Simulation summary

Compound	Symmetry	Case	Theory	Remark	Result	measured
Pt2 Ru1	P-3m1	-	r2SCAN meta-GGA	-	lowest zone-center optical phonon frequency (negative if imaginary) 75.54 1/cm; mean linear thermal expansivity at room temperature 8.645 ×10⁻⁶ K⁻¹; basal-plane linear expansion coefficient α_⊥ at room temperature 9.110 ×10⁻⁶ K⁻¹; linear expansion coefficient α_∥c at room temperature 7.715 ×10⁻⁶ K⁻¹; Grüneisen coefficient at a temperature of 300 K 2.688; heat capacity at constant pressure (300 K) 76.11 J/(mol K)	-
Ge2 Pt5 Sr1	Immm	-	r2SCAN meta-GGA	-	energy above hull (E_hull) 6 meV per atom; energy of cohesion 5.41 eV atom⁻¹; density of states at the Fermi energy 0.31 per eV per atom; Sommerfeld constant without mass enhancement 5.76 mJ/(mol K²); ρ_calc 14.14 g/cm³; spin-orbit-corrected formation energy per atom -0.635 eV atom⁻¹	-
BaBi2	Cmcm	-	r2SCAN+rVV10	-	energy above hull (E_hull) 31 meV per atom; energy of cohesion 3.23 eV atom⁻¹; density of states at the Fermi energy 0.24 per eV per atom; Sommerfeld constant without mass enhancement 1.74 mJ/(mol K²); ρ_calc 8.37 g/cm³; spin-orbit-corrected formation energy per atom -0.806 eV atom⁻¹	-
Ag6 Sc1 Y2	C2/m	-	r2SCAN meta-GGA	-	energy above hull (E_hull) 81 meV per atom; energy of cohesion 3.50 eV atom⁻¹; density of states at the Fermi energy 0.50 per eV per atom; Sommerfeld constant without mass enhancement 10.62 mJ/(mol K²); ρ_calc 7.77 g/cm³	-
orthorhombic Ca2Si	-	-	r2SCAN meta-GGA	-	phonon contribution to the entropy (T = 50 K) 8.1 J/(mol K); phonon contribution to the entropy (T = 100 K) 30.3 J/(mol K); phonon contribution to the entropy (T = 200 K) 69.9 J/(mol K); phonon contribution to the entropy (T = 298 K) 96.9 J/(mol K); phonon contribution to the entropy (T = 600 K) 147.6 J/(mol K); phonon contribution to the entropy (T = 1000 K) 185.4 J/(mol K)	-
Er3 Pt4	R-3	-	r2SCAN meta-GGA	4f levels left out	energy above hull (E_hull) 0.0 meV per atom; density of states at the Fermi energy 0.33 per eV per atom; Sommerfeld constant without mass enhancement 5.39 mJ/(mol K²); ρ_calc 15.39 g/cm³; spin-orbit-corrected formation energy per atom -1.352 eV atom⁻¹	-
Se4 Si1 Sr2	Ama2	-	r2SCAN+rVV10	-	constant-volume heat capacity at 50 K 69.3 J/(mol K); constant-volume heat capacity at 100 K 119.0 J/(mol K); constant-volume heat capacity at 200 K 151.9 J/(mol K); constant-volume heat capacity at 298 K 163.1 J/(mol K); constant-volume heat capacity at 600 K 171.5 J/(mol K); constant-volume heat capacity at 1000 K 173.6 J/(mol K)	-
α-SnTe	-	-	r2SCAN+rVV10	-	constant-volume heat capacity at 50 K 32.8 J/(mol K); constant-volume heat capacity at 100 K 44.6 J/(mol K); constant-volume heat capacity at 200 K 48.4 J/(mol K); constant-volume heat capacity at 298 K 49.2 J/(mol K); constant-volume heat capacity at 600 K 49.8 J/(mol K); constant-volume heat capacity at 1000 K 49.8 J/(mol K)	SnTe (NaCl type, Fm-3m): heat capacity = 12 cal/(mol K) (300 K)
B20 CoSi	-	double counting: fixed, bands: r2scan, kelvin: 600	r2SCAN+DMFT at 600 K with a fixed double counting, paramagnetic	-	gap in the paramagnetic DMFT spectral function 0.0 eV; DMFT quasiparticle mass enhancement m*/m_b 1.28; γ per formula unit (DMFT) 0.9 mJ/(mol K²); largest long-time local moment (z component, paramagnetic DMFT) 0.05 μB	CoSi (P213): Sommerfeld coefficient = 1.3 mJ/(mol K²)
Fe2 Ni3	C2/m	-	r2SCAN, quasi-harmonic to first order, at constant pressure, with the electrons' part, if any	-	C_p(300 K) from r2SCAN 120.0 J/(mol K)	-
Fe1 Nb2	I4/mcm	-	r2SCAN meta-GGA	-	energy above hull (E_hull) 77 meV per atom; energy of cohesion 5.79 eV atom⁻¹; density of states at the Fermi energy 0.84 per eV per atom; Sommerfeld constant without mass enhancement 5.94 mJ/(mol K²); ρ_calc 8.40 g/cm³	-
Fe1 Ge1 Sc1(001) slab	I4/mmm	12.5 Å film	PBEsol+DMFT	-	Sommerfeld constant 4.134 mJ/(mol K²)	-